Computed values

crystal; space group; system; method; remark; result
CsRbLa2O4; #187; -; SevenNet-0 (machine-learned potential); -; softest optical mode frequency at q = 0 (negative if unstable) 31.51 cm⁻¹
Cu2ZnSiTe2Se2; Fmm2; at 600 K; r²SCAN; -; "lattice heat conductivity 2.4 W m-1 K-1; κL (isotopically pure) 2.5 W m-1 K-1; lattice thermal conductivity including grain-boundary scattering (100 nm grains) 1.5 W m-1 K-1; lattice heat diffusivity 1.4 mm²/s; heat capacity at constant volume (Cv) 1.71 MJ/(m³ K); heat-capacity-weighted phonon–phonon linewidth in per cent of frequency 5.0"
YIrGa6; #123; -; r²SCAN; -; "stiffness matrix element C11 143 GPa; stiffness matrix element C12 63.7 GPa; stiffness matrix element C13 84.5 GPa; stiffness matrix element C33 132 GPa; stiffness matrix element C44 36.7 GPa; stiffness matrix element C66 33.9 GPa"
HgNb2O6; C2/m; -; r2SCAN shifted to the HSE06 gap; -; "static index of refraction (electronic only) 2.15; optical permittivity ε_opt 4.62; n at 589 nm 2.21; optical anisotropy Δn in the long-wavelength limit 0.183; birefringence at 589 nm 0.199; Abbe number 27"
C10H10F3NO7; P-1; -; r2SCAN+rVV10; -; "⟨q_Bader⟩(C) 0.98 e; ⟨q_Bader⟩(H) 0.19 e; ⟨q_Bader⟩(O) -1.21 e; ⟨q_Bader⟩(N) -1.28 e; ⟨q_Bader⟩(F) -0.67 e"
NiCuZn5; #123; -; r²SCAN; metallic, and in good metals electrons carry most of the heat; "ratio of bulk to shear moduli (K/G) 3.97; longitudinal sound velocity 4.39 km s⁻¹; transverse elastic wave velocity vt 1.91 km s⁻¹; average acoustic velocity 2.15 km s⁻¹; Debye temperature TD 267 K; minimum lattice thermal conductivity 0.79 W m-1 K-1"
K2(ClF4)(HF2); #2; -; r²SCAN; -; "nearest-neighbour H–F distance 1.14 angstrom; nearest-neighbour Cl–F distance 1.81 angstrom; nearest-neighbour K–F distance 2.62 angstrom"
GeVF5; #15; -; r2SCAN+U; -; "D_calc 3.68 g/cc; energy relative to the most stable decomposition products 35 meV atom⁻¹"
YZnSn2; #123; -; r²SCAN; metallic, and in good metals electrons carry most of the heat; "ratio of bulk to shear moduli (K/G) 2.93; longitudinal sound velocity 3.71 km s⁻¹; transverse elastic wave velocity vt 1.80 km s⁻¹; average acoustic velocity 2.02 km s⁻¹; Debye temperature TD 211 K; minimum lattice thermal conductivity 0.50 W m-1 K-1"
La12Si5Bi; Immm; -; r²SCAN; metallic, and in good metals electrons carry most of the heat; "ratio of bulk to shear moduli (K/G) 2.17; longitudinal sound velocity 3.49 km s⁻¹; transverse elastic wave velocity vt 1.87 km s⁻¹; average acoustic velocity 2.09 km s⁻¹; Debye temperature TD 198 K; minimum lattice thermal conductivity 0.41 W m-1 K-1"
MnAl2Si; #136; -; r2SCAN+rVV10; -; V/N 15.1 Å³ per atom
Ag2GaBSe4; I-4; (101) surface, ending in Se over Ga, from the bulk band edges; HSE06; -; E_vac − E_VBM 5.98 eV